First-principles data

compound	method	ideal work of separation [J/m2]	smallest cross-interface atomic separation [Å]	interfacial dipole [eV]
Gd₃GaO₆(110) (Cmc2₁)/MgF₂(101) (P4₂/mnm) interface	r2SCAN+rVV10	0.730	2.06	-0.831